First-principles data

* (123̄2)-oriented rhombohedral Li₆AgCd₂ surface [No. 166]: DFT (r2SCAN) surface energy 0.66 J m-2
* orthorhombic Sr₂SnS₄ [No. 62]: r²SCAN+rVV10 E_hull 22 meV per atom, E_coh 4.45 eV per atom, calculated density 3.33 g/cm³, ΔH_f (incl. SOC) -1.644 eV per atom; vs lab value: Sr2SnS4 (orthorhombic): density 3.66 g/cm³ (calculated from larger X-ray cell)
* La2Ni4Sb2CN [C2/m], -0.75% uniaxial strain along [010]: PET-OMAD-S (machine-learned potential) atomic volume 16.2 A^3/atom
* orthorhombic SnCSi [No. 44], +2.4% equibiaxial strain in (001), other strain components zero: DFT (PBEsol) computed E_g 0.00 eV